Simulation summary

- GaNV3 [Cmcm]: hybrid DFT (HSE06) N(E) within ~0.4 eV of EF 0.477 states/eV per atom
- amorphous Si0.95Li0.05Ox: r2SCAN+rVV10 (remark: a learned potential made the glass) mass per unit volume 2.25 g/cc
- Br5LiSrTl2 [Cmc21]: r2SCAN+rVV10 average Bader volume per Li atom 3.9 Å^3, average Bader volume per Tl atom 31.3 Å^3, average Bader volume per Sr atom 19.3 Å^3, average Bader volume per Br atom 39.5 Å^3
- PoSe8Te3 [P2/m]: PBEsol+D3(BJ)+SOC (remark: doubtful: it includes the strain energy of another functional's geometry) ΔE_mix vs. R-3m TeSe2 and R-3m PoSe2 1.464 meV/atom
- wurtzite beryllium oxide [P63mc], +2.4% [1-100] uniaxial strain: HSE06+BSE EB of the lowest-lying direct exciton 0.650 eV, spectral position of the lowest-energy bright exciton 8.672 eV, index of refraction n at a wavelength of 589 nm accounting for electron-hole attraction 1.794 [lab value: unstrained BeO (hexagonal, P63mc): refractive index = 1.719 (293 K); unstrained BeO (wurtzite, P63mc): exciton binding energy = 175 meV]
- GaMnRh [P63/mmc]: r2SCAN + SOC spin-only saturation magnetization μ₀M_s 1.06 T
- BaBeSnO4 [Cm]: HSE06+BSE EB of the lowest-lying direct exciton 0.672 eV, index of refraction n at a wavelength of 589 nm accounting for electron-hole attraction 1.936
- GaHf3Pt12 [P4/mmm]: DFT (r2SCAN) density of states at the Fermi energy including spin-orbit interaction 0.30 per eV per atom
- BeMg6Se3Te4 [R3m]: PET-MAD-S 1.6 (machine-learned potential) Voigt–Reuss–Hill shear modulus 16.22 GPa, Hill-averaged Young's modulus 43.07 GPa, single-crystal elastic constant C11 66.70 GPa, single-crystal elastic constant C12 29.39 GPa, single-crystal elastic constant C13 26.42 GPa, single-crystal elastic constant C33 78.64 GPa
- Al2MoZn [I-4m2]: r2SCAN+rVV10 formation energy -0.3 eV per atom
- Ba2TbReO6 [Fm-3m]: DFT (r2SCAN) size of the spin moment μS per rhenium atom with spin-orbit interaction, neglecting 4f moments 0.85 μ_B
- AlYZn11(110) slab [Imm2]: DFT (r2SCAN) surface energy per unit area 1.0 J/m2
- AgRhTe4 [P2/m]: r2SCAN+rVV10 intraband plasma frequency 2.96 eV, root-mean-square Fermi velocity 5.19 ×10⁵ m/s, ρ·λ 30.8 ×10⁻¹⁶ Ω m², smallest principal plasma frequency 1.51 eV, maximum plasma frequency 3.66 eV, best-axis ρλ 21.8 ×10⁻¹⁶ Ω m²
- Cd2O7Ru2 [Fd-3m]: DFT (r2SCAN) average second-order on-site IFC of Cd atoms 120 N/m, average second-order on-site IFC of Ru atoms 486 N/m, average second-order on-site IFC of O atoms 191 N/m
- Al2NiPd [P4/mmm]: DFT (r2SCAN) L* (CIELAB colour) 61, redness (a*) 13, color parameter b* -17, metric chroma C*ab 21
- Ca2IrNi [R3m]: HSE06+D3(BJ) volume per atom 25 Å³/atom
- GeInNi2O6 [P1]: r2SCAN+U average Bader volume per Ni atom 8.2 Å^3, average Bader volume per In atom 11.4 Å^3, average Bader volume per Ge atom 6.4 Å^3, average Bader volume per O atom 11.3 Å^3
- perovskite lanthanum indate, oxygen monovacancy (VO), Wyckoff site 4c, atomic coordinates 0.46, 0.25, 0.61: r2SCAN with HSE06 band edges (remark: further charges may be stable) E_ZPL (hole capture, initial charge +1) 2.67 eV, relaxation energy for hole capture in charge state +1 0.92 eV, average phonon energy for hole capture in charge state +1 42 meV, lower bound on the Huang–Rhys factor S for hole capture in charge state +1 21.8, classical hole capture barrier (q = +1) 0.83 eV, PL band maximum ħω_max for radiative capture of a VBM hole in charge state +1 1.75 eV
- barium arsenate [R-3m]: hybrid DFT (HSE06) total magnetic moment per atom 0.0 μ_B/atom
- AlB4N5 [I-4m2], +2% uniaxial strain along [110], other dimensions held: G0W0+BSE EB of the lowest-lying direct exciton 0.370 eV, index of refraction n at a wavelength of 589 nm accounting for electron-hole attraction 2.145
- NaHf2(AsO4)3 [R-3c], Si on As's site: r2SCAN with HSE06 band edges (remark: further charges may be stable) emission linewidth at room temperature for electron capture by the 0 charge state 0.80 eV
- gamma-molybdenum monocarbide: r2SCAN, harmonic lowest optical phonon frequency ω_opt(Γ) in r2SCAN (< 0 if imaginary) 514 cm^-1, highest zone-centre mode frequency from r²SCAN, neglecting LO–TO splitting 605 cm^-1, lowest phonon frequency at cell-doubling wave vectors from r2SCAN (negative values denote imaginary modes) 218 cm^-1, largest-magnitude imaginary frequency in the r2SCAN phonon spectrum (shown as negative, 0 if none) 0 cm^-1, r²SCAN maximum phonon frequency ω_max 721 cm^-1, r²SCAN mean phonon frequency 436 cm^-1
- Li2SiN4S [I-4], (110) surface: DFT (r2SCAN) surface ionization potential (IP) 4.1 eV
- Ba8P4Sb [F-43m], 121Sb Mössbauer spectrum: r2SCAN+rVV10 isomer shift at Sb nuclei (InSb standard) 0.30 mm/s, Mössbauer quadrupole coupling of antimony 0.00 mm/s
- Au2BaZn2 [I4/mmm]: DFT (r2SCAN) (remark: metallic, and in good metals electrons carry most of the heat) Pugh's ductility index (B/G) 4.28, longitudinal sound velocity vL 2.92 km s⁻¹, shear-wave speed cs 1.23 km s⁻¹, vm 1.40 km s⁻¹, Debye temperature 146 K, glass limit of κ_lat 0.37 W m⁻¹ K⁻¹
- MgO4Zn3 [R-3m]: DFT (LDA) volume per atom 9 Å³/atom
- BaLa4Co5O15 [P-1]: r2SCAN+U E above hull 22 meV/atom, theoretical density 6.90 g/cc
- Ag2GeHgS2Se2 [Fmm2]: r2SCAN+rVV10 average electron effective mass 0.07 m_0
- Nb4VC5, (110) film, about 9 Å thick ({321} on the underlying cubic axes): DFT (PBEsol) N(E) within ~0.2 eV of EF 0.450 states/eV per atom
- Al6NbZr [P4/mmm]: DFT (r2SCAN) real part of the dielectric function at 633 nm 12, ε″(633 nm) 22
- Y2RhGe2 [C2/m]: DFT (r2SCAN) bulk modulus B0 102 GPa
- Al3Co2NiZr3 [P-62m]: DFT (r2SCAN) calculated E_gap 0.0 eV